When NaRaBS3 (C2/m, monoclinic) is calculated with r2SCAN, the field gradient Vzz (Ra) is 13.6 ×10²¹ V/m², the field gradient's asymmetry (Ra) is 0.02, the field gradient Vzz (B) is 2.38 ×10²¹ V/m², the field gradient's asymmetry (B) is 0.02, the quadrupole coupling size (B) is 2.34 MHz and the highest NQR line (B) is 1.17 MHz.
When OsO2 (Pa-3) is calculated with r2SCAN, the field gradient Vzz (O) is -3.95 ×10²¹ V/m², the field gradient's asymmetry (O) is 0.00, the quadrupole coupling size (O) is 2.45 MHz and the highest NQR line (O) is 0.734 MHz.
When Zr6NiAl2 (P-62m) is calculated with r2SCAN, the field gradient Vzz (Ni) is 9.08 ×10²¹ V/m², the field gradient's asymmetry (Ni) is 0.00, the quadrupole coupling size (Ni) is 35.6 MHz, the highest NQR line (Ni) is 17.8 MHz, the field gradient Vzz (Al) is 3.02 ×10²¹ V/m² and the field gradient's asymmetry (Al) is 0.00.
We ran r2SCAN+rVV10 on (H3O)2H2P2O6 (Pccn, orthorhombic) and found that its field gradient Vzz (P) is 2.65 ×10²¹ V/m² and its field gradient's asymmetry (P) is 0.16.
When Fr2NaMnAs2 (Ibam) is calculated with r2SCAN+rVV10, the field gradient Vzz (Mn) is -1.74 ×10²¹ V/m², the field gradient's asymmetry (Mn) is 0.58, the quadrupole coupling size (Mn) is 13.9 MHz, the highest NQR line (Mn) is 3.93 MHz, the field gradient Vzz (As) is 4.69 ×10²¹ V/m² and the field gradient's asymmetry (As) is 0.87.
When YPdPtAl (P-6m2, hexagonal) is calculated with r2SCAN, the field gradient Vzz (Pd) is -2.48 ×10²¹ V/m², the field gradient's asymmetry (Pd) is 0.00, the quadrupole coupling size (Pd) is 39.7 MHz, the highest NQR line (Pd) is 11.9 MHz, the field gradient Vzz (Al) is 3.38 ×10²¹ V/m² and the field gradient's asymmetry (Al) is 0.00.
When LaMnAgGe2 (I-4m2) is calculated with r2SCAN, the field gradient Vzz (La) is 3.02 ×10²¹ V/m², the field gradient's asymmetry (La) is 0.00, the quadrupole coupling size (La) is 15.1 MHz, the highest NQR line (La) is 3.23 MHz, the field gradient Vzz (Mn) is -2.08 ×10²¹ V/m² and the field gradient's asymmetry (Mn) is 0.00.
When Zr2NiGa2 (C2/m, monoclinic) is calculated with r2SCAN, the field gradient Vzz (Ni) is 3.68 ×10²¹ V/m², the field gradient's asymmetry (Ni) is 0.38, the quadrupole coupling size (Ni) is 14.4 MHz and the highest NQR line (Ni) is 7.39 MHz.
We ran r2SCAN+rVV10 on C20H26Cl4F2N8P4 (P-1) and found that its field gradient Vzz (F) is 27.1 ×10²¹ V/m² and its field gradient's asymmetry (F) is 0.15.
When Ag2ThCl6 (Pnnm, orthorhombic) is calculated with r2SCAN+rVV10, the field gradient Vzz (Ag) is -0.59 ×10²¹ V/m², the field gradient's asymmetry (Ag) is 0.26, the field gradient Vzz (Th) is -1.56 ×10²¹ V/m², the field gradient's asymmetry (Th) is 0.47, the quadrupole coupling size (Th) is 118 MHz and the highest NQR line (Th) is 33.9 MHz.
We ran r2SCAN on zircon-type lutetium(III) phosphate (I41/amd, tetragonal) and found that its field gradient Vzz (Lu) is -3.33 ×10²¹ V/m², its field gradient's asymmetry (Lu) is 0.00, its quadrupole coupling size (Lu) is 281 MHz, its highest NQR line (Lu) is 60.2 MHz, its field gradient Vzz (P) is -0.82 ×10²¹ V/m² and its field gradient's asymmetry (P) is 0.00.
We ran r2SCAN+U on TlNiP3O9 (R3, rhombohedral) and found that its field gradient Vzz (P) is -8.20 ×10²¹ V/m² and its field gradient's asymmetry (P) is 0.43.